formula & space group & case & method & remark & result \\
\hline
PaPt$_{3}$Cs$_{2}$O$_{12}$ & R$\bar{3}$m & - & DFT-r2SCAN & - & V/N 16.0 Å3/atom \\
La5Ga2Bi2 & Cmce & - & r2SCAN+rVV10 & - & ħω_p 1.01 eV; Fermi velocity v$_{F}$ (rms) 1.62 ×10⁵ m/s; ρ$_{0λ}$ product 88.4 ×10⁻¹⁶ Ω m²; smallest principal plasma frequency 0.85 eV; plasma frequency along the direction where it is highest 1.12 eV; electrical resistivity times electron mean free path (ρ·λ) for transport along the best axis 74.5 ×10⁻¹⁶ Ω m² \\
Ba1 Fe1 Nd2 S5 & I4/mcm & - & r2SCAN+U and PBEsol+U & has imaginary modes & clamped-ion dielectric permittivity ε(∞) 9.28; refractive index n 3.05; optical birefringence 0.728; below-gap reflectance 0.256; electronic polarizability α$_{e}$ 37.5 Å³ per formula unit; highest polar LO phonon frequency 392 cm-1 \\
cubic SrTl(100) contact on tetragonal ZrO$_{2}$(100), coincidence cell 2 & - & - & r2SCAN+rVV10 with HSE06 band edges & this method failed a lab check: a barrier's change between two metals on one substrate & barrier height Φ$_{Bn}$ 0.881 eV; barrier height Φ$_{Bp}$ 4.81 eV \\
Ba$_{0.892}$Sr$_{0.108}$O & Fm$\bar{3}$m & random-alloy phase & DFT-HSE06 & - & calculated energy band gap 3.43 eV \\
NiFe$_{3}$Co$_{4}$ & P$\bar{6}$m2 & - & DFT-PBEsol & - & largest atomic spin magnetic moment 2.309 Bohr magnetons; MAE per atom (> 0 for easy axis) -0.187 meV atom⁻¹; magnetocrystalline anisotropy energy density (positive for an easy axis) -2.822 MJ/m³; orbital moment of the most magnetic element 0.051 Bohr magnetons \\
AuNi$_{2}$Fe & Pmmm & - & r2SCAN + SOC & - & Ni orbital moment for magnetization along the c axis 0.046 Bohr magnetons \\
Al$_{13}$Ag$_{2}$ & P$\bar{1}$ & - & DFT-r2SCAN & metallic, and in good metals electrons carry most of the heat & bulk/shear modulus ratio 2.64; longitudinal sound velocity v$_{L}$ 6.04 km s⁻¹; S-wave velocity V$_{S}$ 3.03 km s⁻¹; mean sound speed 3.40 km s⁻¹; Debye characteristic temperature 400 K; theoretical minimum κ$_{L}$ 1.1 W/(m K) \\
MnScCsI$_{6}$ & P312 & (0001) biaxial strain, ε = -1.5% & DFT-HSE06 & - & calculated energy band gap 3.21 eV \\
PuK$_{5}$O$_{6}$ & C2/m & - & r2SCAN+U & - & VBM offset between the two spin channels 0.05 eV; CBM offset between the two spin channels 0.24 eV \\
Ag$_{2}$KPS$_{4}$ & I$\bar{4}$2m & holes & HSE06 + SOC & - & (S²σ/τ)_max at room temperature subject to abs(S) ≥ 100 μV/K 3.0 ×10¹⁰ W/(m K² s); (S²σ/τ)_max at T = 600 K subject to abs(S) ≥ 100 μV/K 26 ×10¹⁰ W/(m K² s) \\
orthorhombic LaInO3 & Pnma & O migration by the vacancy mechanism, charge: -2, path: the easiest & HSE06 on a learned potential's paths & - & migration barrier 0.47 eV \\